First-principles data

Crystal, Space group, Case, Functional, Surface energy γ [J/m²]
Ac₂MgHfTe₆(10-2) surface, No. 14, -, r2SCAN+rVV10, 0.67
LaNi₂GeN(100) surface, No. 63, 3.7 Å film, r2SCAN, 1.38